DFT results

cubic lanthanum indium bromide La3InBr3 in Pm-3m by r²SCAN+rVV10 => unit cell volume (7 atoms) 241.5 Å³
cubic K2SiF6 by DFT-PBE => unit cell volume 550.2 Å³, number of atoms in the cell 36
hexagonal calcium scandium boride CaScB4 in P6/mmm by DFT-r2SCAN => unit cell volume 66.48 Å³, number of formula units Z 1
NdBiAl2O6 in Imm2 by r²SCAN+rVV10 => unit cell volume 212.2 Å³, number of formula units Z 2, volume per atom 10.61 Å³
half-Heusler ZrIrAs by DFT (LDA) => unit cell volume 220.2 Å³, number of formula units Z 4
monoclinic Zn2Ga2Sn2BiSb5 in C2 by DFT-r2SCAN => unit cell volume (Z = 2) 749.9 Å³
B8N5P3 in P3m1 by r²SCAN+D3(BJ) => unit cell volume (Z = 1) 165.7 Å³
tetragonal ThSi4O10 in P4/ncc by DFT-r2SCAN => unit cell volume (Z = 4) 921.0 Å³
trigonal sodium platinum carbide Na2PtC2 in P-3m1 by DFT-PBEsol => unit cell volume 90.34 Å³, number of atoms in the cell 5, volume per atom 18.07 Å³
monoclinic Pb3SeOI2 in Cm by DFT-r2SCAN => unit cell volume (Z = 2) 475.5 Å³
Ga4Al2O9 in P-3c1 by DFT-r2SCAN => unit cell volume (30 atoms) 277.8 Å³, volume per atom 9.260 Å³
tetragonal bismuth thallium telluride BiTlTe2 in I4/mcm by DFT-PBEsol => unit cell volume (16 atoms) 530.7 Å³